Calculations on amorphous Al-Zr-Si-Ti-O (cation ratio Al:Zr:Si:Ti = 42:26:25:7) with r2SCAN+rVV10 (remark: a learned potential made the glass) yield a density (d) of 3.581 g/cm3, an elastic modulus of 110.802 GPa, an average coordination number of the cations of 4.893, an average bond distance of 1.884 Å and a formation energy per atom (E_form) of -3.243 eV atom⁻¹.

With r2SCAN+rVV10, we obtain for Cd2 Se3 Te1 Zn2 in C2 (at 300 K) a cubic-to-harmonic force ratio in percent at classical thermal displacements of 23, a percentage contribution of four-phonon processes to the scattering of heat-carrying phonons of 18 and a coherence contribution to lattice thermal conductivity in percent of 2.